Calculated properties

DFT-r2SCAN gives BaSc2Sn3 [Pmma] a conventional cell volume of 361.4 Å³ and a number of atoms in the cell of 12.
rVV10 predicts that Co3CuAg4 [P3m1] has a conventional cell volume of 119.0 Å³ and a number of atoms in the cell of 8.
DFT-r2SCAN predicts that La3Pt5 [C2/m] has a unit cell volume of 727.4 Å³ and a number of atoms in the cell of 32.
DFT-r2SCAN predicts that Cu2GaAl [Pmmn] has a unit cell volume of 104.7 Å³ and a number of formula units Z of 2.
SCAN+rVV10 gives RhNiAl2 [#225] a volume of the conventional unit cell of 197.1 Å³ and a number of formula units Z of 4.
DFT-PBEsol gives Zr5CN4 [R-3m] a unit cell volume (hexagonal axes) of 359.5 Å³ and a number of formula units Z of 3.
DFT-PBEsol predicts that YScGa2N4 [P4mm] has a volume of the unit cell of 90.92 Å³ and a number of atoms in the cell of 8.
DFT-PBE gives Mn2FeSi [#216] a unit cell volume of 174.4 Å³ and a number of formula units Z of 4.
DFT-r2SCAN gives ZnGa6Ge2S14 [C2] a unit cell volume of 997.3 Å³ and a number of atoms in the cell of 46.
PET-OMat-S (machine-learned potential) predicts that Fe3NiB2 [#42] has a cell volume (24 atoms) of 215.9 Å³.
DFT-r2SCAN predicts that Li2Mg3Ge2Se8 [#7] has a cell volume V (30 atoms) of 759.3 Å³.
SevenNet-l3i5 (machine-learned potential) predicts that Y3IrO7 [#20] (remark: not the ground state) has a volume of the conventional unit cell of 588.4 Å³ and a number of atoms in the cell of 44.
DFT-r2SCAN gives AgZn2Ga8 [#2] a cell volume V of 193.3 Å³ and a number of formula units Z of 1.
r2SCANh predicts that Ag13CuIn7Ga7O28 [P3] has a unit cell volume of 737.0 Å³ and a number of formula units Z of 1.
PET-OMat-S (machine-learned potential) predicts that WS3 [#221] has a conventional cell volume (Z = 1) of 102.7 Å³ and a volume per atom of 25.68 Å³.
DFT-r2SCAN predicts that FeCo2 [#123] has a cell volume of 67.56 Å³ and a number of atoms in the cell of 6.
DFT (LDA) gives ZnAl2GeO6 [R3] a unit cell volume (hexagonal axes, Z = 3) of 268.6 Å³.
MACE-MPA-0 (machine-learned potential) gives RuIrNi2Cu8 [#139] a volume of the unit cell of 293.6 Å³ and a number of atoms in the cell of 24.
WC predicts that Mg2RuGa3 [#166] has a cell volume (hexagonal axes, Z = 3) of 297.3 Å³.
MS1 gives Cs2ZrCl6 [#164] a cell volume V of 298.2 Å³ and a number of formula units Z of 1.
revPBE+D3 gives HoPt2 [#227] a cell volume V (Z = 8) of 431.8 Å³.
HSE06+D3 predicts that BClBrI [#11] has a cell volume V (Z = 2) of 293.0 Å³.
DFT-r2SCAN predicts that Y4Pd15Bi [#123] has a unit-cell volume (Z = 1) of 343.2 Å³ and a volume per atom of 17.16 Å³.
r2SCAN+U gives Mg2FeO4 [#227] a cell volume (56 atoms) of 584.1 Å³.
DFT-r2SCAN predicts that LaZnGeO [P4/nmm] has a unit cell volume (Z = 2) of 153.2 Å³.
DFT-r2SCAN gives Ca2ThMn4Si4 [#107] a volume of the unit cell of 421.7 Å³ and a number of formula units Z of 2.
DFT-r2SCAN predicts that K2NiF4-type Sr2VO4 has a unit-cell volume of 182.8 Å³ and a number of formula units Z of 2.
DFT-PBEsol predicts that anatase-type ZrO2 has a unit cell volume (Z = 4) of 170.7 Å³.
DFT (LDA) predicts that AsSeI [#12] has a unit-cell volume (Z = 4) of 340.4 Å³.
DFT-HSE06 predicts that anti-CdI2-type Ta2C has a volume of the conventional unit cell of 41.22 Å³, a number of atoms in the cell of 3 and a volume per atom of 13.74 Å³.
DFT-r2SCAN predicts that Ge3As4O12 [#220] has a unit-cell volume of 1157 Å³, a number of formula units Z of 4 and a volume per atom of 15.22 Å³.
DFT-r2SCAN predicts that Ag12Bi3Sn [#123] has a conventional cell volume (Z = 1) of 320.6 Å³.